Calculations on Ta₂ZrSiC₄ (space group #160) with DFT (r2SCAN) yield a cell volume (hexagonal axes, 24 atoms) of 263.2 Å³.

With PET-OMAD-S (machine-learned potential), we obtain for AlInNAs (space group #156) a conventional cell volume (Z = 3) of 224.8 Å³.

Calculations on B2 NiTi (space group #221) with DFT (r2SCAN) yield a unit cell volume (2 atoms) of 26.68 Å³.

Calculations on zinc-blende Si₀.₅Ge₀.₅ with DFT (PBE) yield a unit cell volume of 175.5 Å³ and a number of atoms in the cell of 8.